{"compound": "Pd3Tl7", "space_group": "P63mc", "method": "r²SCAN", "volume per atom [Å³ per atom]": 24}